r²SCAN+rVV10 run on Sn2SeS (P4/mmm, #123) finished: unit cell volume = 101.9 Å³, number of formula units Z = 1, volume per atom = 25.47 Å³
DFT (PBE) run on AlGa3SbP3 (R3m, #160) finished: unit cell volume (hexagonal axes) = 556.8 Å³, number of formula units Z = 3, volume per atom = 23.20 Å³
DFT (PBEsol) run on TaNbO5 (P21/m, #11) finished: unit cell volume (14 atoms) = 193.6 Å³
DFT (PBE) run on TaMoN2 (P-6m2) finished: unit cell volume (Z = 1) = 42.50 Å³
r²SCAN+D3(BJ) run on C4H12Br6O4Ta2 (P-1, #2) finished: unit cell volume = 410.9 Å³, number of formula units Z = 1
DFT (r2SCAN) run on SrAg2Ga (Pnma) finished: unit cell volume (Z = 4) = 361.8 Å³
DFT (LDA) run on LaCoH6 (R-3m) finished: unit cell volume (hexagonal axes, 24 atoms) = 188.2 Å³
DFT (r2SCAN) run on magnesium fluorozirconate (Imma, #74) finished: unit cell volume = 628.2 Å³, number of atoms in the cell = 32, volume per atom = 19.63 Å³
DFT (LDA) run on HgTl (Pm-3m, #221) finished: unit cell volume = 49.86 Å³, number of formula units Z = 1
DFT (r2SCAN) run on YIr2Al2 (P4/nmm) finished: unit cell volume (10 atoms) = 178.4 Å³
PET-OMAD-S (machine-learned potential) run on Ba4HfZr3S12 (P-1, #2) finished: unit cell volume = 484.8 Å³, number of formula units Z = 1, volume per atom = 24.24 Å³
r²SCAN+rVV10 run on CdGe5Br12 (C2/m) finished: unit cell volume (Z = 2) = 1047 Å³
DFT (r2SCAN) run on Co3Ni (Pmmn, #59) finished: unit cell volume (Z = 2) = 84.72 Å³
vdW-DF run on Ti3GaC (Pm-3m) finished: unit cell volume = 74.85 Å³, number of atoms in the cell = 5
vdW-DF-C09 run on moncheite (platinum ditelluride) finished: unit cell volume (3 atoms) = 75.04 Å³, volume per atom = 25.01 Å³
PET-MAD-S 1.6 (machine-learned potential) run on Ta3Ge5As (C2, #5) finished: unit cell volume (18 atoms) = 287.9 Å³